crystal	space group	system	method	computed energy gap [eV]	experiment
CsAuMnTe2	Cmme	on the lattice of CsAuHgTe2	r2SCANh	2.01	-
monoclinic C2H8FN4O4P	Cc	uniaxial strain ε = -1.5% along [001]	DD-RSH-CAM	9.61	-
Cr2N	I41/amd	-	DFT (r2SCAN)	0.00	Cr2N (P-31m): band gap = 0 eV (metallic, no gap)
monoclinic KBaBO3	C2/m	-	GW (G0W0 from r2SCAN)	5.59	-
monoclinic La3NOS2	C2/m	-	TPSS	2.03	-
monoclinic Y10Al4Ge11	C2/m	-	DFT (r2SCAN)	0.00	-
monoclinic CaPtAuSb2	P21/m	-	hybrid DFT (HSE06)	0.00	-
monoclinic La4TiAsTe2	P2/m	-	hybrid DFT (HSE06)	0.00	-
Li3V5O10	P-1	-	r2SCAN+U	1.02	-
trigonal Ag8CuSn3	P3m1	-	hybrid DFT (HSE06)	0.00	-
CrVO4-type InPO4	-	-	hybrid DFT (HSE06)	4.70	band gap = 4.5 eV (orthorhombic)
Sc2SSe2	Immm	-	hybrid DFT (HSE06)	1.25	-